First-principles data

Task: estimate the HSE06 + SOC result for electrons as charge carriers in Tl2P2S6 (#71).
Answer: highest power factor normalised by the relaxation time at room temperature 14 ×10¹⁰ W/(m K² s), highest power factor normalised by the relaxation time at 600 K 28 ×10¹⁰ W/(m K² s) and highest power factor normalised by the relaxation time at 900 K 35 ×10¹⁰ W/(m K² s)

Task: estimate the r2SCAN result for Fe2IrZn (#123).
Answer: K_0 195 GPa

Task: estimate the r²SCAN+rVV10 result for Cs3Sc3SnS8 (#166).
Answer: m_h* (ab plane) 0.62 m_0 and hole effective mass along [001] 9.6 m_0

Q: What does HSE06 give for carbon replacing phosphorus in BeSnP2 (#122)?
A: The (−1/0) thermodynamic transition level above the valence band edge is 0.04 eV and the (−1/0) thermodynamic transition level below the conduction band edge is 1.60 eV.

Q: What does r²SCAN+U give for FeCrV4O12 (#5)?
A: The mean Fe on-site force constant is 213 N/m, the mean Cr on-site force constant is 339 N/m, the mean V on-site force constant is 607 N/m and the mean O on-site force constant is 240 N/m.

Q: What does r2SCAN give for NaCrSe2 (#166) (absolute temperature 300 K)?
A: The κ_lat (a axis) is 9.2 W m-1 K-1, the κ_L,b is 9.2 W m-1 K-1 and the c-axis lattice thermal conductivity is 3.1 W m-1 K-1.

Q: What does r²SCAN+rVV10 give for Rb2TeS4 (C2/m)?
A: The n(S 3p) per atom summed over filled states is 4.5 and the barycentre of the filled part of the S 3p band referenced to the valence band edge E_v is -2.96 eV.

Q: What does r2SCAN give for amorphous Fe67B25P8 (remark: a learned potential made the glass)?
A: The c_v (harmonic, 100 K) is 0.234 kJ/(kg K), the c_v (harmonic, 150 K) is 0.341 kJ/(kg K), the c_v (harmonic, 200 K) is 0.411 kJ/(kg K), the c_v (harmonic, 250 K) is 0.458 kJ/(kg K), the c_v (harmonic, 300 K) is 0.488 kJ/(kg K) and the c_v (harmonic, 400 K) is 0.525 kJ/(kg K).

Task: estimate the r2SCAN result for Ba3Au2In (#123).
Answer: average volume of barium atoms by Bader partitioning 28.6 Å^3, average volume of gold atoms by Bader partitioning 36.8 Å^3 and average volume of indium atoms by Bader partitioning 44.1 Å^3

Q: What does r2SCAN give for Ru5Si3 (#55)?
A: The superconducting gap parameter Δ is 0.66 meV, the relative spread of SC gap values is 35 %, the London length λ_L is 83 nm, the coherence length is 49 nm, the electronic specific heat coefficient γ including electron-phonon enhancement is 23 mJ/(K² mol of formula units) and the density of states at the Fermi level for both spins is 0.71 per eV per atom.

Q: What does SevenNet-l3i5 (machine-learned potential) give for ScHfRuCo (#99)?
A: The cell volume per atom is 16.3 Å^3/atom.

Q: What does r2SCAN give for Heusler YbPd2Sn?
A: The ε_2^inter(3 eV) is 7.5 and the ε_2^inter(5 eV) is 8.2.

Task: estimate the r2SCAN result for Mn3CoSi (P213).
Answer: plasma frequency ω_p 1.92 eV, r.m.s. Fermi speed 1.87 ×10⁵ m/s, product of electrical resistivity ρ and carrier mean free path λ 28.5 ×10⁻¹⁶ Ω m² and transport spin polarisation 29 %

Q: What does r²SCAN+rVV10 give for Rb2AgYbCl6 (#225)?
A: The E_hull is 0.0 meV per atom, the atomization energy per atom is 3.57 eV/atom, the crystal density is 3.86 g/cc and the ΔE_f with SOC is -2.080 eV/atom.

Q: What does r²SCAN+U give for MnTcO4F (#12)?
A: The calculated direct band gap is 1.39 eV.

Q: What does r²SCAN+U give for Sr2FeAsO6 (#225)?
A: The K_0 is 177 GPa.